Calculations on RbIr2Si2 (I4/mmm) with r²SCAN yield a bulk modulus B of 46 GPa.
With r²SCAN, we obtain for Fr2GeH6 (P63mc) a calculated band-gap energy of 3.1 eV.
With r²SCAN, we obtain for TlLaO2 (Fd-3m) a formation energy from the elements of -2.4 eV atom⁻¹.
Calculations on ZrWC (P3m1) with GGA-PBE yield an average volume per atom of 15 Å3/atom.